Computed values

rhombohedral Ge2BiSbSe6 (R3)
functional: r2SCAN+D3(BJ)
volume of the conventional unit cell (hexagonal axes, Z = 3): 819.2 Å³

Bi2Pd (I4/mmm)
functional: MACE-MPA-0 (machine-learned potential)
volume of the conventional unit cell: 153.0 Å³
number of formula units Z: 2
volume per atom: 25.50 Å³